DFT results

* orthorhombic NiMnFeS4 (nickel manganese iron sulfide) (Imma, orthorhombic): r2SCAN, quasi-harmonic to first order r2SCAN-calculated average linear thermal expansivity at T = 300 K 10.4 ×10⁻⁶ K⁻¹, r²SCAN mean coefficient of linear thermal expansion (CLTE) between 300 and 1000 K 11.4 ×10⁻⁶ K⁻¹, mode-averaged Grüneisen parameter at 300 K calculated with the r²SCAN functional 1.14, thermal pressure coefficient αK_T at 300 K calculated with r²SCAN 2.53 MPa/K
* hexagonal ScAlCO (P63mc, hexagonal): r2SCAN, quasi-harmonic to first order r2SCAN-calculated average linear thermal expansivity at T = 300 K 6.3 ×10⁻⁶ K⁻¹, r²SCAN mean coefficient of linear thermal expansion (CLTE) between 300 and 1000 K 8.0 ×10⁻⁶ K⁻¹, mode-averaged Grüneisen parameter at 300 K calculated with the r²SCAN functional 1.36, thermal pressure coefficient αK_T at 300 K calculated with r²SCAN 3.43 MPa/K